Li5Ni3Sn2O10 in P-1
functional: r2SCAN+U
mean Bader basin volume (Li): 3.0 Å³
mean Bader basin volume (Ni): 8.3 Å³
mean Bader basin volume (Sn): 9.6 Å³
mean Bader basin volume (O): 12.9 Å³

hexagonal EuCuP in P63/mmc
functional: DFT-r2SCAN
mean Bader basin volume (Eu): 19.1 Å³
mean Bader basin volume (Cu): 15.6 Å³
mean Bader basin volume (P): 23.6 Å³

orthorhombic TbMnO3 in Pnma
functional: r2SCAN+U
mean Bader basin volume (Tb): 13.3 Å³
mean Bader basin volume (Mn): 7.7 Å³
mean Bader basin volume (O): 12.1 Å³

orthorhombic K4P3 in Cmcm
functional: r2SCAN+rVV10
mean Bader basin volume (K): 23.1 Å³
mean Bader basin volume (P): 37.6 Å³

triclinic NH4Ge3O4(BO4) in P-1
functional: DFT-r2SCAN
mean Bader basin volume (N): 15.9 Å³
mean Bader basin volume (H): 2.7 Å³
mean Bader basin volume (Ge): 7.7 Å³
mean Bader basin volume (B): 1.2 Å³
mean Bader basin volume (O): 16.0 Å³

hexagonal LaNi2Rh3 in P6/mmm
functional: DFT-r2SCAN
mean Bader basin volume (La): 19.7 Å³
mean Bader basin volume (Ni): 12.1 Å³
mean Bader basin volume (Rh): 17.3 Å³

W2Ni3Si in Amm2
functional: DFT-r2SCAN
mean Bader basin volume (W): 14.6 Å³
mean Bader basin volume (Ni): 10.8 Å³
mean Bader basin volume (Si): 10.6 Å³

cubic Fr2DyAgCl6 in Fm-3m
functional: r2SCAN+rVV10
mean Bader basin volume (Fr): 41.6 Å³
mean Bader basin volume (Ag): 18.8 Å³
mean Bader basin volume (Dy): 14.8 Å³
mean Bader basin volume (Cl): 31.1 Å³

triclinic CoP4O12 in P-1
functional: r2SCAN+U
mean Bader basin volume (Co): 7.4 Å³
mean Bader basin volume (P): 2.9 Å³
mean Bader basin volume (O): 15.7 Å³

triclinic HgIn2Te2Se2 in P1
functional: r2SCAN+rVV10
mean Bader basin volume (Hg): 28.0 Å³
mean Bader basin volume (In): 22.8 Å³
mean Bader basin volume (Te): 40.4 Å³
mean Bader basin volume (Se): 34.3 Å³

rhombohedral PbTc2O6 in R-3m
functional: DFT-r2SCAN
mean Bader basin volume (Pb): 22.3 Å³
mean Bader basin volume (Tc): 9.6 Å³
mean Bader basin volume (O): 12.2 Å³

tetragonal ScCu2Zn9 in I41/amd
functional: DFT-r2SCAN
mean Bader basin volume (Sc): 13.3 Å³
mean Bader basin volume (Cu): 13.6 Å³
mean Bader basin volume (Zn): 14.6 Å³